Crystal  Symmetry  Theory  Magnetic moment [μB/atom]
vanadium sesquioxide  Ibca, No. 73  r2SCAN+U  0.00